crystal, symmetry, case, method, remark, result
fluorite-type PtSn₂, -, at 600 K, r2SCAN, "metallic, and in good metals electrons carry most of the heat; by r2SCAN, their part is 63 W/(m K) at 300 K; the lattice part leaves out scattering by electrons, so may be too high", κ_L 1.7 W/m·K; κ_L (isotopically pure) 1.7 W/m·K; lattice thermal conductivity at a grain size of 100 nm 1.4 W/m·K; thermal diffusivity α (lattice only) 0.94 mm²/s; C_V 1.81 MJ/(m³ K); heat-capacity-weighted anharmonic phonon linewidth as a percentage of frequency 5.3
Ba1 O3 Si1, No. 15, at 300 K, r2SCAN, -, lattice thermal conductivity κ_L in the a direction 2.4 W/m·K; lattice contribution to the b-axis thermal conductivity 2.5 W/m·K; lattice thermal conductivity along [001] 3.0 W/m·K
Ag1 Ca1 P1, No. 62, at 300 K, r2SCAN, -, lattice thermal conductivity κ_L in the a direction 1.7 W/m·K; lattice contribution to the b-axis thermal conductivity 2.1 W/m·K; lattice thermal conductivity along [001] 1.4 W/m·K
Ca1 Ir2 P2, No. 154, at 300 K, r2SCAN, -, lattice thermal conductivity κ_L in the a direction 4.0 W/m·K; lattice contribution to the b-axis thermal conductivity 4.0 W/m·K; lattice thermal conductivity along [001] 6.6 W/m·K
Mg2 S2 Se1 Zn1, No. 36, at 300 K, r2SCAN, -, κ_L 11 W/m·K; κ_L (isotopically pure) 12 W/m·K; lattice thermal conductivity at a grain size of 100 nm 5.5 W/m·K; thermal diffusivity α (lattice only) 7.0 mm²/s; C_V 1.64 MJ/(m³ K); heat-capacity-weighted anharmonic phonon linewidth as a percentage of frequency 0.99
layered LiCrO₂, No. 166, at 600 K, r²SCAN+U, -, κ_L 6.4 W/m·K; κ_L (isotopically pure) 6.4 W/m·K; lattice thermal conductivity at a grain size of 100 nm 5.8 W/m·K; thermal diffusivity α (lattice only) 1.5 mm²/s; C_V 4.37 MJ/(m³ K); heat-capacity-weighted anharmonic phonon linewidth as a percentage of frequency 6.8
Rh3VS4, P-43m, at 600 K, r2SCAN, "metallic, and in good metals electrons carry most of the heat; the lattice part leaves out scattering by electrons, so may be too high", κ_L 1.2 W/m·K; κ_L (isotopically pure) 1.2 W/m·K; lattice thermal conductivity at a grain size of 100 nm 0.98 W/m·K; thermal diffusivity α (lattice only) 0.59 mm²/s; C_V 1.97 MJ/(m³ K); heat-capacity-weighted anharmonic phonon linewidth as a percentage of frequency 5.9
Bi1 Ga1 Pt2 Zr2, No. 122, at 300 K, r2SCAN, -, κ_L 8.8 W/m·K; κ_L (isotopically pure) 8.8 W/m·K; lattice thermal conductivity at a grain size of 100 nm 4.4 W/m·K; thermal diffusivity α (lattice only) 4.7 mm²/s; C_V 1.86 MJ/(m³ K); heat-capacity-weighted anharmonic phonon linewidth as a percentage of frequency 0.52